Simulation summary

Compound	Space group	System	Method	Remark	Result
C6H3I2NO3	#2	-	r²SCAN+D3(BJ)	-	direction-averaged hole mass mh (harmonic mean) 1.334 m_0
LiNbO3-type magnesium titanium trioxide	-	antisite Ti on the Mg sublattice (Ti_Mg)	r²SCAN with HSE06 band edges	-	(+/2+) thermodynamic transition level above the valence band edge 3.84 eV; (+/2+) thermodynamic transition level below the conduction band edge 1.27 eV; (0/+) thermodynamic transition level above the valence band edge 4.22 eV; (0/+) thermodynamic transition level below the conduction band edge 0.89 eV; (-/0) thermodynamic transition level above the valence band edge 4.43 eV; (-/0) thermodynamic transition level below the conduction band edge 0.68 eV
olivine-type NaErGeO4	-	-	r²SCAN	-	occupation n_5d per Er atom 1.2; centroid of the occupied Er 5d PDOS (E_VBM = 0) -2.30 eV; occupation n_4s per Ge atom 0.5; centroid of the occupied Ge 4s PDOS (E_VBM = 0) -6.12 eV; occupation n_4p per Ge atom 1.0; centroid of the occupied Ge 4p PDOS (E_VBM = 0) -3.33 eV
Cs2Mg(SeO4)2·6H2O	#14	-	r²SCAN	-	convex hull distance ΔE_hull 0.0 meV per atom; E_coh per atom 3.73 eV atom⁻¹; crystal density 2.96 g/cm3
AlSiTe3	#162	-	r²SCAN+rVV10	-	shear modulus 18.2 GPa; Young's modulus E 45.3 GPa; Poisson's ratio ν 0.25; crystal density 4.99 g/cm3; bulk modulus 23.4 GPa; A^U 4.5
Mg5ZrTa2N8	P-1	-	r²SCAN	-	static dielectric constant κ 79.1
RbAuSe	Cmcm	N on Se's site, in the growth that favours it most	r²SCAN+rVV10 with HSE06 band edges	-	formation energy (charge +1, Fermi level at VBM) 3.85 eV; formation energy (charge 0, Fermi level at VBM) 3.53 eV; formation energy (charge -1, Fermi level at VBM) 5.22 eV
TaSe2 contact to BiOCl monolayer	-	-	r²SCAN+rVV10 with HSE06 band edges	this method failed a lab check: a barrier's change between two contacts, against spectra	EF − Ev at the interface 2.628 eV